Computed values

PET-OMat-S (machine-learned potential) gives Cd2Hg2S3Te (space group #156) a unit-cell volume of 231.5 Å³ and a number of formula units Z of 1.
PET-OMat-S (machine-learned potential) predicts that Pd3InSn2 (space group #65) has a unit-cell volume (Z = 2) of 251.6 Å³.
r²SCAN predicts that BaMg2Te3 (space group Cmcm) has a cell volume of 775.9 Å³ and a number of atoms in the cell of 24.
HSE06 predicts that CaSm2BeO5 (space group #26) has a volume of the unit cell (Z = 4) of 423.7 Å³.
PET-MAD-S 1.6 (machine-learned potential) predicts that WZn2Ag (space group P4/mmm) has a unit cell volume (Z = 1) of 60.39 Å³ and a volume per atom of 15.10 Å³.
PBEsol predicts that CsCl-type CaTl (space group #221) has a unit-cell volume (Z = 1) of 55.47 Å³.
r²SCAN gives AuInS2 (space group P42/m) a cell volume V of 238.8 Å³ and a number of atoms in the cell of 8.
r²SCAN predicts that type-I clathrate K4Si23 has a cell volume V of 1091 Å³ and a number of atoms in the cell of 54.